Computed values

With WC, we obtain for ordered Sr0.5Ca0.5F2 in No. 166 a computed Eg of 6.9 eV.